[DFT-r2SCAN] Cs2NaLaAs2 [Ibam]: volume of the conventional unit cell (24 atoms) = 926.4 Å³, volume per atom = 38.60 Å³